Calculated properties

## GaAl2N2Sb (#119), on the lattice of GaAl2N2As
r2SCAN results
mean distance to the nearest neighbour: 2.012 Å
mean distance from the Sb site to its 4 nearest neighbours: 2.500 Å

## CdIn5Al2Sb8 (#81), middle pair
r2SCAN results
remark: doubtful
interaction energy of the pair (negative for attraction): 0.117 eV

## Ca2VO4Cl (#57)
r2SCAN results
electron Frohlich coupling: 6.72
mean longitudinal polar phonon: 50 meV

## MgCoAl4O8 (#216)
PBEsol results
largest spin moment on one atom: 2.408 μB
Poisson's ratio (Hill average): 0.292
longitudinal speed of sound in a polycrystal: 9.012 km/s
transverse speed of sound in a polycrystal: 4.884 km/s
elastic Debye temperature: 766.7 K

## Zn2HgSe2Te (#8), +2.25% shear strain between [100] and [010]
Stillinger-Weber (force field) results
lowest optical phonon at the zone centre (negative if imaginary): 45.43 cm⁻¹

## P63/mmc Ru(0001) on F-43m CdTe(110)
r2SCAN+rVV10 results
remark: this method failed a lab check: work of separation
work of separation: 1.69 J/m²

## Ag5CuF6 (P-1)
r2SCAN results
magnetisation: 0.065 T
spin polarisation at Fermi level: -26 %

## Ba2AlSbO6 (Fm-3m)
r2SCAN results
volume: 13 Å³ per atom